CaZnTe2 (space group P-31m)
functional: TM
unit-cell volume (Z = 3): 331.4 Å³